{"formula": "Ti2TcO6", "sg": "#162", "xc": "r2SCAN", "conventional cell volume [Å³]": 93.42, "number of atoms in the cell": 9}